Computed values

Formula  Space group  Method  Result
Sc2Pt3Si2  Pbam  MACE-MPA-0 (machine-learned potential)  volume of the conventional unit cell 227.5 Å³; number of formula units Z 2
In3BP4  Amm2  GFN1-xTB (tight binding)  conventional cell volume 363.8 Å³; number of atoms in the cell 16; volume per atom 22.74 Å³
tetragonal AlNi5Re  P4/mmm  PBEsol  conventional cell volume 86.02 Å³; number of atoms in the cell 7
rhombohedral Sn3Si2O25P6  R-3  r2SCAN  unit cell volume (hexagonal axes) 1558 Å³; number of formula units Z 3; volume per atom 14.43 Å³
SnPb4Se5  R-3m  PET-MAD-S 1.6 (machine-learned potential)  unit-cell volume (hexagonal axes) 876.0 Å³; number of atoms in the cell 30; volume per atom 29.20 Å³
tetragonal RhZrMg  P4/nmm  PBEsol  cell volume 107.2 Å³; number of atoms in the cell 6
trigonal Ti3NiTe6  P-31c  r2SCAN  unit cell volume 492.0 Å³; number of formula units Z 2
zinc-blende aluminum monophosphide  -  PBE  unit cell volume (Z = 4) 167.4 Å³; volume per atom 20.93 Å³